Computed values

r2SCAN+rVV10 with HSE06 band edges gives F at the Te position (FTe) in tetragonal ordered Mg0.25Cd0.5Zn0.25Te (No. 82) a (1+/1−) thermodynamic transition level above the valence band edge of 1.30 eV and a (1+/1−) thermodynamic transition level below the conduction band edge of 0.84 eV.

DFT (r2SCAN) predicts that Ca2Mn2N3 (C2/m) has a number of electrons in occupied 3d states per Mn atom of 5.4, a Mn 3d-band center vs. EF (occupied states) of -3.03 eV, a number of electrons in occupied 2p states per N atom of 4.5 and a N 2p-band center vs. EF (occupied states) of -3.82 eV.

DFT (r2SCAN) predicts that cubic PaLuBa2O6 (No. 225) has a V/N of 17 Å3/atom.

SevenNet-0 (machine-learned potential) predicts that cubic GaCo2Fe (No. 225) (pressure: 6 GPa) has a polycrystalline longitudinal sound velocity of 5.529 km/s, a polycrystalline shear wave velocity of 2.627 km/s and a Debye characteristic temperature from elastic data of 391.8 K.

r2SCAN+rVV10 predicts that a two-dimensional crystal of ordered Sn0.5Ge0.5Te has a formation enthalpy of 0.0 eV atom⁻¹.

PET-OMAD-S (machine-learned potential) predicts that hexagonal AuCaAs (No. 187) has a C44 of 19.89 GPa, a Poisson's ratio from the Hill-averaged bulk and shear moduli of 0.312, a polycrystalline longitudinal sound velocity of 3.650 km/s, a polycrystalline shear wave velocity of 1.909 km/s and a Debye characteristic temperature from elastic data of 226.4 K.

BEEF-vdW gives orthorhombic ordered PbSnS0.5Se1.5 (No. 25) ([010] axis strained uniaxially by -1.5%) a lowest ω_opt(Γ) (< 0 if imaginary) of -87.49 cm^-1.

DFT (PBEsol) gives cubic CuBe5 (No. 216) a V/N of 8 Å3/atom.

DFT (r2SCAN) gives cubic Ni3TaS4 (No. 215) a reflectivity for light of wavelength 450 nm of 29 %, a reflectivity for light of wavelength 550 nm of 16 %, a reflectivity for light of wavelength 633 nm of 16 % and a reflectivity for light of wavelength 650 nm of 19 %.

DFT (r2SCAN) gives tetragonal Ni2HfB2 (No. 139) a magnitude of e²qQ/h at the Ni site of 2.06 MHz, a highest pure quadrupole resonance frequency of nickel of 1.03 MHz, a Vzz(B) of -0.21 ×10²¹ V/m², an EFG asymmetry parameter η at the B site of 0.00, a magnitude of e²qQ/h at the B site of 0.210 MHz and a highest pure quadrupole resonance frequency of boron of 0.105 MHz.

r2SCAN+U+rVV10 gives MnZrF6·5H2O (C2) an electron effective mass along the b axis of 6.9 m_0.

r2SCAN+U gives orthorhombic MnBi2SbO8 (No. 65) a magnitude of e²qQ/h at the Mn site of 4.43 MHz, a highest pure quadrupole resonance frequency of manganese of 1.18 MHz, a Vzz(Sb) of -6.04 ×10²¹ V/m², an EFG asymmetry parameter η at the Sb site of 0.60, a magnitude of e²qQ/h at the Sb site of 79.2 MHz and a highest pure quadrupole resonance frequency of antimony of 22.4 MHz.